Compound & Symmetry & Case & Functional & Remark & Total magnetic moment in charge state +2 [μ_B] & Total magnetic moment in charge state 0 [μ_B] \\
\hline
zinc-blende GaAs & F-43m & Sn on Ga's site next to a vacancy of As & DFT-HSE06 & Sn_Ga–v_As can rearrange into a lower defect & 0 & 0 \\